Calculated properties

Rb2Li3InS4 [P42/nnm] | r2SCAN | density 3.07 g/cm³ | energy above competing phases -23 meV/atom | cohesive energy 3.43 eV/atom